With r²SCAN+rVV10, we obtain for triclinic C$_{10}$H$_{32}$CuN$_2$O$_{14}$P$_4$ [P$\bar{1}$, No. 2] a shortest H–O bond length of 0.97 Å, a shortest N–H bond length of 1.04 Å, a shortest H–C bond length of 1.09 Å, a shortest N–C bond length of 1.50 Å, a shortest P–O bond length of 1.50 Å and a shortest Cu–O bond length of 1.94 Å.

Calculations on tetragonal W$_4$Cr$_3$ [I4/mmm, No. 139] with r2SCAN yield a Cr–Cr nearest-neighbor distance of 2.63 Å and a shortest W–Cr bond length of 2.63 Å.

Calculations on K2CuF5 [P4/mmm] with r2SCAN yield a shortest Cu–F bond length of 1.87 Å and a shortest K–F bond length of 2.82 Å.

Calculations on trigonal SrScInCl$_6$ [P$\bar{3}$1c, No. 163] with r²SCAN+rVV10 yield a shortest Sc–Cl bond length of 2.50 Å, a shortest Sr–Cl bond length of 2.88 Å and a shortest In–Cl bond length of 3.13 Å.